Simulation summary

r²SCAN+U+rVV10 run on Fe₂O₃·2H₂O (C2) finished: cell volume V (Z = 2) = 231.9 Å³
PET-MAD-S 1.6 (machine-learned potential) run on CaMg₅Sb₄ (P3̄m1) finished: cell volume V (Z = 1) = 272.5 Å³, volume per atom = 27.25 Å³
DFT-PBEsol run on YTeF (P4/nmm) finished: cell volume V (6 atoms) = 119.2 Å³
MACE-MPA-0 (machine-learned potential) run on LuSiS (P4/nmm) finished: cell volume V (Z = 2) = 111.5 Å³
DFT-PBEsol run on TaNbC₂ (R3m) finished: cell volume V (hexagonal axes) = 134.2 Å³, number of atoms in the cell = 12
DFT-HSE06 run on Mg2SnS4 (I-42m) finished: cell volume V (Z = 2) = 357.0 Å³
DFT-r2SCAN run on Tl₂HfCl₆ (Fm3̄m) finished: cell volume V = 1013 Å³, number of atoms in the cell = 36
PET-OMat-S (machine-learned potential) run on NaCuMnTeSe (P3m1) finished: cell volume V = 354.4 Å³, number of formula units Z = 3
SevenNet-0 (machine-learned potential) run on CoAl (R3̄m) finished: cell volume V (hexagonal axes, Z = 3) = 76.75 Å³
r²SCAN+SOC run on orthorhombic PbBr₂ finished: cell volume V (Z = 4) = 382.4 Å³
PET-OMat-S (machine-learned potential) run on BaSrMg₅Cu₅ (Pmmm) finished: cell volume V = 260.1 Å³, number of formula units Z = 1, volume per atom = 21.67 Å³
DFT-PBEsol run on CaMg2InO (P4/mmm) finished: cell volume V (5 atoms) = 91.91 Å³